Compound; Symmetry; Functional; Result
GeSiO₄; Cc, no. 9; DFT (r2SCAN); "cell volume V 883.7 Å³; number of formula units Z 8"
Sb2O2S; P21/m; DFT (LDA); "conventional cell volume (Z = 2) 193.9 Å³; volume per atom 19.39 Å³"
ordered Sb₂S₀.₅Se₂.₅; C2/m, no. 12; DFT (r2SCAN); "cell volume V 583.2 Å³; number of atoms in the cell 20"
CuAg₂PO₄; P-1, no. 2; r²SCAN+rVV10; "unit cell volume 197.9 Å³; number of atoms in the cell 16"
SnIn₂ZnN₄; Pmm2, no. 25; vdW-DF2; "cell volume 128.8 Å³; number of atoms in the cell 8; volume per atom 16.10 Å³"
TlLiGeF₆; P312, no. 149; r²SCAN+SOC; "volume of the unit cell 138.2 Å³; number of formula units Z 1"
ilmenite NiTiO3; R-3; DFT (r2SCAN); "cell volume (hexagonal axes) 300.8 Å³; number of formula units Z 6"
La₂Sb; I4/mmm, no. 139; PET-OMAD-S (machine-learned potential); cell volume V (Z = 4) 380.5 Å³